Computed values

Task: estimate the PET-MAD-S 1.6 (machine-learned potential) result for Hf$_{2}$VN$_{3}$ in No. 164.
Answer: Hill-averaged shear modulus G$_{H}$ 140.9 GPa, Hill Young's modulus E$_{H}$ 355.3 GPa, C$_{11}$ 416.0 GPa, C$_{12}$ 152.3 GPa, C$_{13}$ 168.2 GPa and C$_{33}$ 417.6 GPa

Q: What does r2SCAN give for Er$_{2}$ScNi$_{2}$ in No. 139?
A: The enthalpy of formation is -0.33 eV atom⁻¹.

Experimentally, SiC (hexagonal, P63mc) has a refractive index of 2.68 (single crystal, at 495.9 nm, 298 K). Experimentally, SiC (α (4H or 6H)) has a size of the birefringence of 0.043 (single crystal, at 589 nm).
Q: What does an independent-particle absorption spectrum (r²SCAN+rVV10, shifted to HSE06's gap) give for silicon carbide in No. 194?
A: The Δn(589 nm) is 1.111, the refractive index at 589 nm is 3.15 and the calculated offset of the absorption edge above E$_{g}$ is 0.13 eV.

Q: What does r2SCAN give for Rb$_{2}$Pb$_{2}$O$_{3}$ in No. 199?
A: The enthalpy of formation is -1.40 eV atom⁻¹.

Experimentally, BaF2 (Fm-3m) has a thermal conductivity of 11 W/(m K) (single crystal, 300 K).
Task: estimate the PET-MAD-S 1.6+D3(BJ) (machine-learned potential) result for cubic barium fluoride.
Answer: isotropic average of the lattice thermal conductivity tensor at 300 K 9.347 W/(m·K) and average κ$_{L}$ at 300 K (isotopically pure) 9.375 W/(m·K)

In experiments on MnFeSiO4 (olivine, Pnma), the density is 4.249 g/cm³ (298 K, X-ray diffraction).
Task: estimate the r²SCAN+U result for MnFeSiO$_{4}$ in No. 4.
Answer: ρ 4.50 g/cm³ and E$_{hull}$ (compound itself excluded from the hull) 47 meV atom⁻¹

Q: What does PBEsol give for FeRu in No. 221?
A: The ρ is 10.48 g/cm³, the avg. NN distance r$_{NN}$ is 2.528 Å, the cell length a is 2.919 Å and the shortest distance between ruthenium and a neighbouring atom is 2.528 Å.

Task: estimate the HSE03 result for zinc-blende zirconium monocarbide in No. 216.
Answer: calculated lowest direct bandgap 0.794 eV

Q: What does r2SCAN give for strontium germanate in No. 19?
A: The net magnetization is 0.00 μB per atom.

Q: What does PBE give for CaSn$_{2}$Sb$_{2}$ in No. 164?
A: The enthalpy of formation is -0.22 eV atom⁻¹.

Q: What does PBEsol give for wurtzite magnesium selenide?
A: The lowest zone-center optical phonon frequency (negative if imaginary) is 53.81 cm⁻¹, the isotropic average of the lattice thermal conductivity tensor at 300 K is 16.89 W/(m·K), the κ$_{ph}$(300 K) perpendicular to the c axis is 16.01 W/(m·K), the κ$_{L}$,c(300 K) is 18.66 W/(m·K) and the average κ$_{L}$ at 300 K (isotopically pure) is 18.05 W/(m·K).

Task: estimate the r2SCAN result for NbCo$_{3}$Rh$_{6}$ in No. 12.
Answer: ρ 10.92 g/cm³, E$_{coh}$ per atom 5.46 eV atom⁻¹ and DOS(E$_{F}$) 0.84 per eV per atom

Task: estimate the the Bethe-Salpeter equation (on r²SCAN's bands) result for MoSBr in No. 216 (gap: HSE06).
Answer: S$_{1}$ exciton binding energy (BSE) 0.316 eV and exciton singlet–triplet splitting 87.3 meV

Task: estimate the r²SCAN, harmonic result for RbBeAuS$_{2}$ in No. 66.
Answer: minimum optical phonon frequency at q = 0 (r2SCAN, imaginary given as negative) 36 cm⁻¹, highest zone-centre mode frequency from r²SCAN, neglecting LO–TO splitting 568 cm⁻¹, lowest cell-doubling phonon frequency (r2SCAN, negative if imaginary) 25 cm⁻¹, r2SCAN most negative phonon frequency (0 if no imaginary modes) 0 cm⁻¹, highest lattice vibrational frequency from the r2SCAN meta-GGA 568 cm⁻¹ and first moment of the normalized r2SCAN phonon density of states 220 cm⁻¹

Q: What does r²SCAN+rVV10 give for K$_{3}$NaW$_{2}$Tc$_{2}$O$_{12}$ in No. 166?
A: The enthalpy of formation is -2.18 eV atom⁻¹.

Q: What does r²SCAN+D4 give for Bi2O2Te in I4/mmm?
A: The volume is 20.1 Å³ per atom.